Calculated properties

| Compound | Space group | System | Functional | Full-matrix-element electron mobility [cm² V⁻¹ s⁻¹] |
|---|---|---|---|---|
| LiRaF3 | Pm-3m | carriers: electrons | full matrix elements in PBEsol, on HSE06's bands | 22 |
| CaCu2S2 | P-3m1 | - | full matrix elements in PBEsol, on HSE06's bands | 310 |
| Na2CdO2 | I4/mmm | carriers: electrons | full matrix elements in PBEsol, on HSE06's bands | 57 |
| Rb2ScInO4 | P-3m1 | carriers: electrons | full matrix elements in PBEsol, on HSE06's bands | 60 |